DFT results

Q: What does HSEsol give for Sb<sub>2</sub>Te<sub>4</sub>Zn [P-3m1]?
A: The unit cell volume (Z = 2) is 433.2 Å³.

Task: estimate the LAK result for Ge<sub>3</sub>NiY [Cmmm].
Answer: unit cell volume (20 atoms) 371.5 Å³ and volume per atom 18.58 Å³

Task: estimate the MACE-MPA-0 (machine-learned potential) result for CaS<sub>2</sub> [I4/mmm].
Answer: unit cell volume (6 atoms) 151.1 Å³ and volume per atom 25.18 Å³

Q: What does PBEsol give for AsBa<sub>3</sub>O [Pm-3m]?
A: The unit cell volume (Z = 1) is 143.0 Å³.

Task: estimate the PBEsol result for In2PAs [Ama2].
Answer: unit cell volume (32 atoms) 856.6 Å³

Q: What does HSE06 give for LiSnZn [F-43m]?
A: The unit cell volume (12 atoms) is 234.8 Å³ and the volume per atom is 19.57 Å³.

Q: What does PBEsol give for Ca<sub>2</sub>Cl<sub>2</sub>O<sub>2</sub>Zn [I4/mmm]?
A: The unit cell volume is 224.8 Å³ and the number of atoms in the cell is 14.

Task: estimate the PET-MAD-S 1.6 (machine-learned potential) result for corundum-type In<sub>2</sub>O<sub>3</sub>.
Answer: unit cell volume (hexagonal axes, Z = 6) 382.1 Å³

Task: estimate the r2SCAN result for MnCo2Al4 [I4/mmm].
Answer: unit cell volume (14 atoms) 176.5 Å³

Q: What does PBEsol give for SbU [Fm-3m]?
A: The unit cell volume is 226.1 Å³, the number of formula units Z is 4 and the volume per atom is 28.26 Å³.

Q: What does SCAN+rVV10 give for Rb4TeSeS4 [Cm]?
A: The unit cell volume (20 atoms) is 619.2 Å³ and the volume per atom is 30.96 Å³.

Task: estimate the r2SCAN+rVV10 result for C<sub>20</sub>H<sub>13</sub>IO<sub>2</sub>S [P-1].
Answer: unit cell volume 807.3 Å³, number of formula units Z 2 and volume per atom 10.91 Å³

Task: estimate the r2SCAN result for B<sub>2</sub>CdO<sub>14</sub>P<sub>2</sub>Zn<sub>5</sub> [P1].
Answer: unit cell volume 270.1 Å³, number of formula units Z 1 and volume per atom 11.25 Å³

Task: estimate the HSE06 result for Ag<sub>3</sub>NaO<sub>2</sub> [Ibam].
Answer: unit cell volume 391.0 Å³ and number of atoms in the cell 24

Task: estimate the r2SCANh result for CaLaH5 [P4/mmm].
Answer: unit cell volume 86.03 Å³ and number of atoms in the cell 7

Task: estimate the Stillinger-Weber (force field) result for ordered Cd<sub>0.5</sub>Hg<sub>0.5</sub>S [Pmn2<sub>1</sub>].
Answer: unit cell volume 199.9 Å³ and number of atoms in the cell 8

Task: estimate the PBEsol result for In3AlN3As [P3m1].
Answer: unit cell volume 135.8 Å³ and number of formula units Z 1

Q: What does optB86b-vdW give for defect chalcopyrite HgIn2Te4 [I-4]?
A: The unit cell volume (14 atoms) is 494.9 Å³.

Q: What does HSE06 give for HgK<sub>2</sub>SnTe<sub>4</sub> [I-42m]?
A: The unit cell volume (Z = 2) is 568.0 Å³.

Task: estimate the r2SCAN result for Ir<sub>3</sub>WY<sub>2</sub> [R-3m].
Answer: unit cell volume (hexagonal axes) 330.3 Å³, number of formula units Z 3 and volume per atom 18.35 Å³

Task: estimate the SG4 result for BrCClN<sub>2</sub>Pb<sub>2</sub> [Cm].
Answer: unit cell volume 307.4 Å³ and number of atoms in the cell 14

Task: estimate the PBE result for SrGa2Sn2 [Imm2].
Answer: unit cell volume 274.5 Å³ and number of atoms in the cell 10

Q: What does CHGNet 0.3.0 (machine-learned potential) give for Pb<sub>2</sub>SSe [R-3m]?
A: The unit cell volume (hexagonal axes) is 343.6 Å³ and the number of formula units Z is 3.

Task: estimate the r2SCAN result for C<sub>3</sub>Nb<sub>4</sub>S [P3m1].
Answer: unit cell volume 99.12 Å³, number of atoms in the cell 8 and volume per atom 12.39 Å³

Task: estimate the PBEsol result for As<sub>2</sub>Fr<sub>2</sub>Ge [Ibam].
Answer: unit cell volume 746.1 Å³ and number of atoms in the cell 20

Q: What does SevenNet-0 (machine-learned potential) give for ErNiO<sub>2</sub> [R-3m] (remark: not the ground state; doubtful: it relaxed to a cell whose proportions differ from the given one's by over 8%)?
A: The unit cell volume (hexagonal axes) is 178.4 Å³ and the number of atoms in the cell is 12.

Q: What does BLYP give for MgPbSe<sub>3</sub>Sn [P3m1]?
A: The unit cell volume is 170.6 Å³ and the number of formula units Z is 1.

Q: What does PBE+D3(BJ) give for CrF<sub>2</sub> [P2<sub>1</sub>/c]?
A: The unit cell volume (Z = 2) is 79.47 Å³.

Q: What does PET-MAD-S 1.6 (machine-learned potential) give for AuBr<sub>6</sub>GaRb<sub>2</sub> [Fm-3m]?
A: The unit cell volume is 1234 Å³, the number of atoms in the cell is 40 and the volume per atom is 30.85 Å³.

Task: estimate the PBE result for Fe<sub>2</sub>Lu<sub>3</sub>MnSn<sub>6</sub> [Cmmm].
Answer: unit cell volume 1015 Å³ and number of formula units Z 4

Task: estimate the r2SCAN+U result for Cs<sub>2</sub>F<sub>12</sub>Mo<sub>3</sub>Na [R-3m].
Answer: unit cell volume (hexagonal axes) 986.0 Å³ and number of formula units Z 3

Q: What does vdW-DF-cx give for TiV2Ru [F-43m]?
A: The unit cell volume is 217.2 Å³ and the number of atoms in the cell is 16.